According to r2SCAN meta-GGA, Ta12NbO33 (C2) has a volume of 13.8 A^3/atom.

At the DFT-LDA level, ordered Al0.25Ga0.75P0.75As0.25 (#160) shows a volume of 20.5 A^3/atom.

According to r²SCAN+rVV10, K16PbSi7Se8S16 (#8) has a volume of 28.4 A^3/atom.

At the DFT (PBEsol) level, LaIr2B2C (I4/mmm) shows a volume of 12.9 A^3/atom.

At the r²SCAN+SOC level, Ti2VMo2 (R-3m) shows a volume of 15.4 A^3/atom.

At the HSE06 hybrid DFT level, ordered Mg0.75Zn0.25Se0.5Te0.5 (#160) shows a volume of 28.8 A^3/atom.

According to DFT (PBEsol), Co3NiCu3 (Fmm2) has a volume of 10.8 A^3/atom.

According to r2SCAN meta-GGA, Sc2FeRu2Rh3B2 (#55) has a volume of 13.0 A^3/atom.

At the PET-MAD-S 1.6 (machine-learned potential) level, ordered Cs0.5K1.5S (#115) shows a volume of 36.8 A^3/atom.

According to HSE06 hybrid DFT, Mo3Pt2Cu3 (#115) has a volume of 14.1 A^3/atom.

According to r2SCAN meta-GGA, NaSi2O4(OH) (#12) has a volume of 11.9 A^3/atom.

According to rVV10, C4H9PO4Se (#7) (4 GPa) has a volume of 9.0 A^3/atom.

At the r2SCAN meta-GGA level, La4Ir6O19 (#197) shows a volume of 12.8 A^3/atom.

At the r2SCAN meta-GGA level, Mo3Fe2N (P4132) shows a volume of 12.5 A^3/atom.

At the r2SCAN meta-GGA level, MgRh2S4 (#227) shows a volume of 18.5 A^3/atom.

According to r2SCAN meta-GGA, Sc4C2SbAs (#187) has a volume of 17.2 A^3/atom.